Within r2SCAN+rVV10, two-layer MgPTe3 is found to have a normal traction–separation stiffness of 36.4 GPa/nm, a tangential stiffness of 16.6 GPa/nm and a gap between the layers' outermost nuclei of 3.464 Å. two-layer CaHBr was studied in r2SCAN+rVV10 (remark: this method failed a lab check: normal stiffness), where its normal traction–separation stiffness equals 34.0 GPa/nm.